DFT results

We ran r²SCAN on amorphous silicon lanthanum tantalum oxide (La/(Si+La+Ta) = 0.1, Ta/(Si+La+Ta) = 0.08) (remark: a learned potential made the glass) and found that its calculated bandgap energy with band tails included is 4.64 eV. When Zr incorporated on the Sc sublattice (Zr_Sc) in monoclinic YScO2Se [P21/m, monoclinic] is calculated with r²SCAN with HSE06 band edges (remark: further charges may be stable), the (+1/0) donor level above the valence band is 2.84 eV and the (+1/0) donor level below the conduction band is 0.41 eV. We ran HSE on tetragonal Rh2UO6 [P42/mnm, tetragonal] and found that its phonon thermal conductivity along a at 300 K from the BTE with HSE06 force constants is 28.89 W/(m K), its κL along b at 300 K (BTE, HSE06) is 28.89 W/(m K), its c-axis lattice thermal conductivity at 300 K from the Boltzmann transport equation with HSE06 is 34.32 W/(m K), its phonon MFP at 50% of cumulative κL at 300 K from the HSE06 Boltzmann transport equation is 105.0 nm, its Tr(κL)/3 of the isotope-pure crystal at 300 K from the phonon Boltzmann equation with HSE06 is 30.81 W/(m K) and its 4-phonon scattering normalised by total scattering for heat-transporting modes at 300 K (phonon Boltzmann equation, HSE06 hybrid DFT) is 2.2 %. We ran r²SCAN on tetragonal Ti2FeIr2CuIn2 [P-4m2, tetragonal] and found that its maximum spin moment within an atomic sphere is 2.60 Bohr magnetons. We ran GGA-PBEsol on wurtzite-derived zinc silicon nitride (-1% (001) biaxial strain) and found that its εs is 10. We ran HSE on the (110) surface plane of orthorhombic Sr3VO6 [Cmc21, orthorhombic] (O termination above Sr and O, from the bulk band edges) and found that its E_vac − E_CBM is 2.9 eV. When monoclinic Zn2In2Ga3 [C2/m, monoclinic] is calculated with r²SCAN, the σ_abs/V for a small spherical nanoparticle in water at λ = 400–700 nm is 3.6 μm²/μm³ and the σ_abs/V for a small spherical nanoparticle in water at λ = 700–1350 nm is 1.0 μm²/μm³. When tetragonal LaCo2PbSi [I4mm, tetragonal] is calculated with r²SCAN+rVV10, the electronic DOS in a window of about ±0.2 eV centered on the Fermi energy is 0.595 states/eV per atom. When monoclinic Y6GeAs3S2 [C2/m, monoclinic] is calculated with r²SCAN, the optical reflectivity R at 450 nm is 32 %, the optical reflectivity R at 550 nm is 30 %, the optical reflectivity R at 633 nm is 30 % and the optical reflectivity R at 650 nm is 30 %. When monoclinic NiC4O4·6H2O [P21/c, monoclinic] is calculated with r²SCAN+U+rVV10, the absolute difference between majority- and minority-spin VBM energies is 0.37 eV and the CBM offset between the two spin channels is 0.01 eV. We ran GGA-PBEsol on the (0001) surface of La2AlI3 [P-3m1] and found that its workfunction is 3.7 eV. When orthorhombic Ca2LaIr [Pnma, orthorhombic] is calculated with r²SCAN, the mass density is 5.55 g/cm3, the energy above the lowest-energy combination of other phases is 19 meV atom⁻¹, the energy of cohesion is 4.23 eV/atom and the DOS at EF is 0.58 per eV per atom. We ran HISS on orthorhombic LuPb [Cmcm, orthorhombic] (remark: without LO-TO splitting) and found that its highest-frequency Γ mode without LO–TO splitting is 129 cm-1. When monoclinic Ti4Co2Ga5 [P2/m, monoclinic] is calculated with r²SCAN, the maximum spin moment within an atomic sphere is 0.79 Bohr magnetons. We ran r²SCAN on a neutral Zr interstitial (Zr_i) in monoclinic ZrSnS2Te2 [Cm, monoclinic] (24-atom simulation cell) and found that its largest host-atom relaxation distance is 0.501 Å. When Ac3AlVS7 [P63] is calculated with r²SCAN + spin-orbit coupling, the V orbital magnetic moment (spin quantization axis along c) is -0.022 Bohr magnetons and the V orbital moment for magnetization along the a axis is -0.025 Bohr magnetons.